{"compound": "orthorhombic IrPS", "space_group": "Pca21", "method": "r2SCAN shifted to the HSE06 gap", "long-wavelength refractive index": 3.43, "electronic part of the relative permittivity (εel)": 11.8, "optical constant n at 589 nm": 3.72, "birefringence Δn at long wavelengths": 0.015, "double refraction for 589 nm light": 0.027, "Vd": 11}
{"compound": "monoclinic K2Mg2O6Te", "space_group": "C2/m", "method": "HSE06 hybrid DFT", "computed energy gap [eV]": 4.96}
{"compound": "titanium nitride (100) deposited on indium(I) bromide (010)", "method": "r2SCAN+rVV10", "remark": "this method failed a lab check: work of separation", "work of separation per unit area [J/m²]": 0.50}
{"compound": "cubic BeTe", "space_group": "F-43m", "method": "revPBE+D3", "ε(0)": 8.3}
{"compound": "hexagonal CSiV2", "space_group": "P63/mmc", "method": "r2SCAN meta-GGA", "PDOS(EF) of vanadium 3d orbitals per eV per atom of V": 0.86, "PDOS(EF) of silicon 3p orbitals per eV per atom of Si": 0.13, "PDOS(EF) of carbon 2p orbitals per eV per atom of C": 0.034}
{"compound": "trigonal AlIn7Mg4", "space_group": "P-3m1", "method": "r2SCAN meta-GGA", "DOS at EF [per eV per atom]": 0.42}
{"compound": "hexagonal In2PtY6", "space_group": "P-62m", "method": "r2SCAN meta-GGA", "remark": "metallic, and in good metals electrons carry most of the heat", "B/G ratio": 2.16, "P-wave velocity VP [km s⁻¹]": 3.93, "shear-wave speed cs [km s⁻¹]": 2.10, "Debye sound velocity vD [km s⁻¹]": 2.35, "T_Debye [K]": 230, "minimum lattice thermal conductivity κ_min [W/(m·K)]": 0.49}
{"compound": "orthorhombic As3CuGe2(1 0 1) surface", "space_group": "Imm2", "system": "terminated by CuGe2 over 2 As and, on the other side, terminated by As over 2 As", "method": "r2SCAN meta-GGA", "averaged surface energy E_surf [J/m²]": 0.64, "half the trace of the mean surface stress tensor (tensile positive) [N/m]": 0.9}
{"compound": "hexagonal H3LaO3", "space_group": "P63/m", "system": "hole-type charge carriers", "method": "r2SCAN + spin-orbit coupling", "S at carrier concentration 1e+18 cm⁻³ and T = 600 K [μV K⁻¹]": 638, "S at carrier concentration 1e+19 cm⁻³ and T = 600 K [μV K⁻¹]": 440, "S at carrier concentration 1e+20 cm⁻³ and T = 600 K [μV K⁻¹]": 249, "S at carrier concentration 1e+21 cm⁻³ and T = 600 K [μV K⁻¹]": 104}
{"compound": "monoclinic Br5MgRbSr", "space_group": "C2/c", "method": "r2SCAN+rVV10", "Vzz at the Rb nucleus [×10²¹ V/m²]": 4.15, "ηQ(Rb)": 0.33, "magnitude of e²qQ/h at the Rb site [MHz]": 13.4, "frequency of the uppermost Rb NQR line [MHz]": 6.82, "Vzz at the Sr nucleus [×10²¹ V/m²]": -5.71, "ηQ(Sr)": 0.12}
{"compound": "rhombohedral BiO3Y", "space_group": "R3c", "system": "Sn on the Bi site", "method": "HSE06 hybrid DFT", "trap level Et − Ev (−1/+1) [eV]": 2.38, "trap depth Ec − Et (−1/+1) [eV]": 1.93}
{"compound": "hexagonal AgPt", "space_group": "P-6m2", "method": "EAM (force field)", "lowest zone-centre optic mode frequency (negative when imaginary) [cm-1]": 70.58}
{"compound": "H2Xe", "space_group": "I4/mmm", "method": "r2SCAN+rVV10", "E_f [eV/atom]": -0.04}
{"compound": "junction between aluminum arsenide and AlGaAs (12.5% Al) on a (001) GaAs substrate", "method": "HSE06 + spin-orbit coupling", "CBM of Al0.125Ga0.875As relative to AlAs [eV]": -0.018, "VBM of AlAs relative to Al0.125Ga0.875As [eV]": -0.515, "computed band gap Eg of AlAs [eV]": 1.971, "computed band gap Eg of Al0.125Ga0.875As [eV]": 1.439}
{"compound": "monoclinic Hf2S6Ti", "space_group": "C2/m", "system": "free carriers (electrons)", "method": "HSE06 + spin-orbit coupling", "peak relaxation-time-normalized power factor at room temperature [×10¹⁰ W/(m K² s)]": 23, "peak relaxation-time-normalized power factor at 600 K [×10¹⁰ W/(m K² s)]": 48, "peak relaxation-time-normalized power factor at 900 K [×10¹⁰ W/(m K² s)]": 65}
{"compound": "monoclinic C14H10ClN3S2", "space_group": "P21", "method": "r2SCAN+rVV10", "occupation n_3p per S atom": 3.9, "centre of gravity of the occupied S 3p states with respect to the top of the valence band [eV]": -3.11, "occupation n_3p per Cl atom": 5.0, "centre of gravity of the occupied Cl 3p states with respect to the top of the valence band [eV]": -3.39}
{"compound": "monoclinic AsPSiZn", "space_group": "Cc", "method": "r2SCAN meta-GGA", "mean Bader atomic volume of zinc [Å³]": 14.9, "mean Bader atomic volume of silicon [Å³]": 10.9, "mean Bader atomic volume of arsenic [Å³]": 27.9, "mean Bader atomic volume of phosphorus [Å³]": 26.8}
{"compound": "monoclinic Li2PaRb2S4", "space_group": "C2/m", "method": "HSE06 hybrid DFT", "computed energy gap [eV]": 2.16}
{"compound": "triclinic Mn2O11P3", "space_group": "P-1", "method": "r2SCAN+U", "elastic constant C11 [GPa]": 147, "elastic constant C12 [GPa]": 65.9, "elastic constant C13 [GPa]": 60.6, "elastic constant C22 [GPa]": 134, "elastic constant C23 [GPa]": 51.8, "elastic constant C33 [GPa]": 149}
{"compound": "monoclinic InLaNa2Se4", "space_group": "P2/m", "method": "DFT (PBEsol)", "directional harmonic mean hole mass ⟨1/mh*⟩⁻¹ [m0]": 0.319, "G_Hill [GPa]": 21.07, "polycrystalline Young's modulus (Hill) [GPa]": 53.39, "VRH Poisson's ratio": 0.267, "speed of sound (longitudinal, polycrystalline) [km s⁻¹]": 3.663}
{"compound": "orthorhombic Al4TaTi", "space_group": "Cmcm", "method": "PBEsol+DMFT", "largest long-lived d-shell local moment in the paramagnetic state [Bohr magnetons]": 0.129, "largest equal-time local magnetic moment of any d shell [Bohr magnetons]": 1.636, "mass enhancement factor": 1.088}
{"compound": "CSnTi2 MAX phase", "method": "PBE+D3", "elastic constant C33 [GPa]": 285, "elastic constant C44 [GPa]": 110, "elastic constant C66 [GPa]": 99.2}
{"compound": "wurtz-stannite Ag2CdS4Sn", "method": "r2SCAN + spin-orbit coupling", "remark": "The undoped crystal's own electrons and holes change the coefficient by 10 μV/K or more up to 10¹⁹ per cm³ at 900 K, and the second set's often at heavier doping and lower temperature too. Those values hang on the gap, and on giving electrons and holes the same relaxation time. r2SCAN usually makes a gap too narrow. HSE06 gives these bands a gap of 1.41 eV", "undoped thermopower at 600 K with ∇T along a [μV K⁻¹]": -293, "undoped thermopower at 900 K with ∇T along a [μV K⁻¹]": -214, "intrinsic b-axis thermopower at 600 K [μV K⁻¹]": -606, "intrinsic b-axis thermopower at 900 K [μV K⁻¹]": -417, "thermopower S (undoped, c direction, 600 K) [μV K⁻¹]": -565, "thermopower S (undoped, c direction, 900 K) [μV K⁻¹]": -379}
{"compound": "monoclinic Ba2GeTe4", "space_group": "P21/m", "method": "DFT-LDA", "remark": "doubtful: it includes the strain energy of another functional's geometry", "E_f [eV/atom]": -0.99}